Simulation summary

CaPt5 (P6/mmm, hexagonal)
functional: PET-OMat-S (machine-learned potential)
cell volume (Z = 1): 111.4 Å³

Ca3SnS4 (Pmn21, orthorhombic)
functional: r²SCAN
volume of the conventional unit cell (16 atoms): 380.3 Å³
volume per atom: 23.77 Å³

Ge6Sn3SiC6 (Pm, monoclinic)
functional: r²SCAN
unit-cell volume (16 atoms): 250.0 Å³

Co8Ge (I4/mmm, tetragonal)
functional: r²SCAN
volume of the conventional unit cell: 200.7 Å³
number of atoms in the cell: 18

InGa2N2As (P3m1)
functional: MACE-MPA-0 (machine-learned potential)
volume of the conventional unit cell (6 atoms): 100.2 Å³

CdZnTe2 (P3m1, trigonal)
functional: PET-MAD-S 1.6 (machine-learned potential)
conventional cell volume: 127.0 Å³
number of formula units Z: 1
volume per atom: 31.76 Å³

TaSeS (P3m1, trigonal)
functional: PBE+D3(BJ)
volume of the conventional unit cell (3 atoms): 59.28 Å³
volume per atom: 19.76 Å³

In3AsSeS (C2, monoclinic)
functional: PBEsol
cell volume V (Z = 2): 273.0 Å³

HgZn3Se2Te2 (Pm, monoclinic)
functional: Stillinger-Weber (force field)
cell volume V: 213.2 Å³
number of formula units Z: 1

Sr4Al2TaNbO12 (I4/mmm, tetragonal)
functional: r²SCAN
unit cell volume: 482.5 Å³
number of atoms in the cell: 40
volume per atom: 12.06 Å³

Ti2CrMo3N6 (P-31m, trigonal)
functional: MACE-MPA-0 (machine-learned potential)
cell volume V: 116.2 Å³
number of formula units Z: 1
volume per atom: 9.682 Å³

LiBaVS4 (I-4, tetragonal)
functional: PBE
volume of the unit cell: 367.2 Å³
number of formula units Z: 2